Simulation summary

With r2SCAN, we obtain for Mg₄Ir₂Au (#139) a bulk modulus of 107 GPa.
With r²SCAN+rVV10 shifted to the HSE06 gap, we obtain for Li₂BaIrCl₈ (#2) a refractive index at 589 nm (along a) of 0.91, a refractive index at 589 nm (at 27° from b) of 1.82 and a refractive index at 589 nm (at 45° from c) of 1.97.
With BEEF-vdW, we obtain for Y₇LuC₃N (#160) (at 3 GPa) a computed band gap of 0.00 eV.
Calculations on BaAuZn2Ga (I4mm) with PBEsol+D3 yield a density of states within about 0.2 eV of the Fermi level of 0.557 states/eV per atom.
Calculations on BaMnOsO₆ (#149) (ε_biax = -3% in the (0001) plane) with SevenNet-0 (machine-learned potential) yield a volume of 14.8 Å³ per atom.
Calculations on RbSb₄F₁₃ (#87) with r²SCAN+rVV10 yield an energy of formation of -2.55 eV per atom.
Calculations on ZnIn2S4 (P63mc) with r²SCAN+rVV10 yield an electrons per atom (filled shells, Zn 3d) of 10, a band centre from the valence band top (filled shells, Zn 3d) of -5.88 eV, an electrons per atom (filled shells, In 5s) of 0.9, a band centre from the valence band top (filled shells, In 5s) of -7.33 eV, an electrons per atom (filled shells, In 5p) of 1.5 and an electrons per atom (filled shells, S 3p) of 4.8.
Calculations on Sr2MgAu3Ga4 (P-4m2) with r2SCAN yield an energy of formation of -0.58 eV per atom.
Calculations on SrGa2O4 (Pnma) (element: Sr) with harmonic phonons in HSE06 (as a correction to r²SCAN's) yield a root-mean-square displacement of Sr along one axis at 0 K by HSE06 of 0.0358 Å and a root-mean-square displacement of Sr along one axis at 298 K by HSE06 of 0.066 Å.
With r2SCAN, we obtain for SrCaMo2O8 (I-4) a hole mass (harmonic mean over directions) of 2.346 m_e, a highest zone-centre vibration of the computed cell of 902.2 cm⁻¹ and an energy of mixing from CaMoO4 and SrMoO4 in the I41/a structure of 8.057 meV/atom.
With r²SCAN+DMFT at 600 K with a fixed double counting, paramagnetic, we obtain for ScNi2Ge3 (I4/mmm) a paramagnet's gap by DMFT of 0.0 eV, a mass enhancement by DMFT of 1.20, an electronic heat capacity coefficient γ by DMFT, per formula unit of 6.8 mJ/(mol K²), a largest instantaneous local moment along one axis by DMFT of 0.99 μB and a paramagnet's largest lasting local moment along one axis by DMFT of 0.10 μB.
Calculations on the (11-20) surface of K3LaBr6 (R-3) (8.2 Å film) with rev-vdW-DF2 (remark: doubtful: it includes the strain energy of another functional's geometry) yield a surface energy of 0.20 J/m².
Calculations on Mn2PdPt3 (Pmc21) with r2SCAN yield a states at Fermi level with spin-orbit coupling of 0.45 per eV per atom.
With r²SCAN+rVV10 with HSE06 band edges, we obtain for an As vacancy in RbGe₃As₃ (#62) (Wyckoff 4c, x = 0.12, y = 0.25, z = 0.42) (remark: further charges may be stable) an emission width at 300 K (electron capture at charge +1) of 0.28 eV.
With r2SCAN, we obtain for hexagonal YGaO3 (P63cm) an energy of formation of -2.99 eV per atom.
With r²SCAN shifted to the HSE06 gap, we obtain for SrSnO3 (C2/c) a refractive index at long wavelengths of 1.84, an electronic permittivity of 3.38, a refractive index at 589 nm of 1.87, a birefringence at long wavelengths of 0.030, a birefringence at 589 nm of 0.032 and a Abbe number of 36.